Computed values

compound & space group & system & experiment & functional & remark & result \\
\hline
YAu & Pm$\bar{3}$m & on the lattice of YCu & - & r2SCAN & - & calculated E$_{gap}$ 0.0 eV \\
In2Te3 & Cc & - & In2Te3 (F-43m): formation enthalpy = -45.8 kcal/mol, or -0.397 eV/atom (298 K) & r²SCAN+rVV10 & - & ΔE$_f$ -0.4 eV atom⁻¹ \\
KNaCoO$_3$ & C2/c & - & - & r²SCAN+U & - & volume 13 Å³/atom \\
fluorite CdF2 & Fm-3m & +2.4% biaxial strain in the (001) plane, other dimensions held & - & LDA & doubtful & hole effective mass (harmonic mean over directions) 2.666 m₀ \\
CuGaO(PO4) & C2/c & - & - & a study of an altermagnet's splitting in HSE06 (with r²SCAN's k-mesh correction) & from a coarse k-mesh & mean altermagnetic spin-splitting energy calculated with the HSE06 hybrid functional 0.048 eV \\
Os$_3$Ir$_2$Be$_3$B & Amm2 & - & - & r2SCAN & - & volumetric mass density 16.48 g/cm^3; cohesive energy 6.52 eV atom⁻¹; total DOS at the Fermi energy 0.47 per eV per atom \\
rutile-type rhodium(IV) oxide & - & -3% biaxial strain in the (110) plane & - & PBEsol & - & (110) out-of-plane strain 1.766 % \\
Sr$_4$Ca$_2$Se$_3$Cl$_6$ & C2/m & - & - & G₀W₀@r²SCAN & - & lowest direct r2SCAN+G0W0 bandgap 5.80 eV; ΔE$_g$ (direct minus fundamental, G0W0 from r²SCAN) 0.06 eV \\